Q: What does PET-OMAD-S (machine-learned potential) give for 2H-AgAlO2?
A: The entropy at 298.15 K is 73.00 J/(mol K).